First-principles data

Pb3Ti2SnO9 in Cm
functional: DFT-PBEsol
unit cell volume (Z = 2): 384.9 Å³

CuGaGeTe4 in I-4
functional: hybrid DFT (HSE06)
cell volume (14 atoms): 415.4 Å³

Cs4Mg2SnSi in Amm2
functional: WC
volume of the unit cell (16 atoms): 687.1 Å³
volume per atom: 42.94 Å³

rocksalt TaC in Fm-3m
functional: DFT (r2SCAN)
unit-cell volume (8 atoms): 89.20 Å³

ZrTiV2O8 in P1
functional: DFT-PBEsol
unit-cell volume: 124.2 Å³
number of formula units Z: 1
volume per atom: 10.35 Å³

2H-WS2 in P63/mmc
functional: GFN1-xTB (tight binding)
remark: doubtful: it relaxed to a cell whose proportions differ from the given one's by over 8%
volume of the unit cell: 102.5 Å³
number of formula units Z: 2

ScAlN2 in P3m1
functional: revTPSS
conventional cell volume (4 atoms): 50.07 Å³
volume per atom: 12.52 Å³

NaLiGe in R-3m
functional: r2SCAN+rVV10
unit cell volume (hexagonal axes, Z = 6): 380.5 Å³

La4SeO3 in Pm-3m
functional: DFT (LDA)
cell volume (8 atoms): 155.3 Å³

PbRuO(BO3) in Pnma
functional: DFT (r2SCAN)
conventional cell volume: 355.3 Å³
number of formula units Z: 4

LaGeAs in I-4m2
functional: DFT-PBE
cell volume (12 atoms): 297.0 Å³

P4O6S in P21/c
functional: r2SCAN+rVV10
volume of the unit cell (44 atoms): 699.2 Å³
volume per atom: 15.89 Å³

LiCuMnS2 in P2/m
functional: DFT (r2SCAN)
unit-cell volume (Z = 2): 163.3 Å³

Fe2CoPtB2 in Cm
functional: DFT-PBEsol
cell volume (12 atoms): 115.2 Å³

AgInRuH6 in P312
functional: DFT-PBEsol
cell volume V: 88.33 Å³
number of formula units Z: 1
volume per atom: 9.815 Å³

MgHgZnTe3 in Pmm2
functional: DFT-PBEsol
volume of the conventional unit cell: 381.6 Å³
number of atoms in the cell: 12
volume per atom: 31.80 Å³

SnZnTe2 in P3m1
functional: rVV10
unit cell volume: 276.2 Å³
number of atoms in the cell: 8
volume per atom: 34.53 Å³

KY(TeO3)2 in Pnma
functional: PBE0
unit-cell volume (Z = 4): 725.6 Å³
volume per atom: 18.14 Å³

C10H8B2N4F4 in C2/m
functional: r2SCAN+rVV10
unit cell volume: 525.3 Å³
number of atoms in the cell: 56
volume per atom: 9.380 Å³

BaZnAs2 in Imm2
functional: r2SCANh
unit-cell volume (16 atoms): 404.2 Å³

diamond-cubic Ge in Fd-3m
functional: PET-MAD-S 1.6 (machine-learned potential)
conventional cell volume: 184.1 Å³
number of atoms in the cell: 8

SbSeCl in P63mc
functional: MACE-MPA-0+D3(BJ) (machine-learned potential)
unit-cell volume: 175.9 Å³
number of atoms in the cell: 6

AgCuPdIn in F-43m
functional: r2SCAN+rVV10
unit cell volume: 253.9 Å³
number of atoms in the cell: 16

Ga3NO3 in R-3m
functional: GFN1-xTB (tight binding)
unit cell volume (hexagonal axes, Z = 6): 475.3 Å³